DFT results

Q: What does DFT (LDA) give for osmium (P6₃/mmc)?
A: The cell volume V is 27.39 Å³, the number of atoms in the cell is 2 and the volume per atom is 13.69 Å³.